r2SCAN+SOC gives trigonal barium zincate (BaZnO₂) (space group P3₁21, no. 152) a unit cell volume (12 atoms) of 201.5 Å³ and a volume per atom of 16.79 Å³.
r2SCAN meta-GGA gives Ni6ZnGa8 (space group R-3) a unit cell volume (hexagonal axes) of 609.9 Å³ and a number of atoms in the cell of 45.
DFT (PBEsol) gives CaYCo2Si (space group Imm2) a unit cell volume (Z = 2) of 173.8 Å³ and a volume per atom of 17.38 Å³.
TM predicts that Fe2Ga2Ge (space group P-3m1) (remark: not the ground state) has a unit cell volume (Z = 1) of 69.83 Å³.